First-principles data

With MACE-MPA-0 (machine-learned potential), we obtain for Pt2PdSn [P4/mmm, tetragonal] a volume of the conventional unit cell (4 atoms) of 66.71 Å³. With PBE+D3(BJ), we obtain for TaMoS2Se2 [P-6m2, hexagonal] a volume of the conventional unit cell (6 atoms) of 115.4 Å³ and a volume per atom of 19.23 Å³. Calculations on La4PdTl12 [I4/mmm] with r2SCAN yield a volume of the conventional unit cell (Z = 2) of 972.1 Å³. Calculations on NbZrO4 [Pc, monoclinic] with PBEsol yield a volume of the conventional unit cell (12 atoms) of 129.4 Å³ and a volume per atom of 10.79 Å³. With GFN1-xTB (tight binding), we obtain for GeSi5 [I-4m2, tetragonal] a volume of the conventional unit cell of 268.1 Å³, a number of formula units Z of 2 and a volume per atom of 22.34 Å³. With PBE, we obtain for SnIn2ZrO6 [R32, rhombohedral] a volume of the conventional unit cell (hexagonal axes) of 417.0 Å³ and a number of formula units Z of 3. Calculations on Zr4InC2P [P-6m2, hexagonal] with r2SCAN yield a volume of the conventional unit cell (8 atoms) of 137.2 Å³. With r2SCAN, we obtain for Pa5Co22Sn3 [P3m1] a volume of the conventional unit cell (30 atoms) of 428.1 Å³ and a volume per atom of 14.27 Å³. With rev-vdW-DF2, we obtain for W2O5 [Cmmm, orthorhombic] a volume of the conventional unit cell of 182.5 Å³ and a number of formula units Z of 2. Calculations on LaCu3Al5 [Cmcm] with r2SCAN yield a volume of the conventional unit cell (36 atoms) of 620.6 Å³ and a volume per atom of 17.24 Å³. Calculations on NiIn4C2 [Pm, monoclinic] with r2SCAN yield a volume of the conventional unit cell (28 atoms) of 559.2 Å³ and a volume per atom of 19.97 Å³. With r2SCAN+U+rVV10, we obtain for AlVO3 [R-3, rhombohedral] a volume of the conventional unit cell (hexagonal axes) of 278.4 Å³ and a number of atoms in the cell of 30.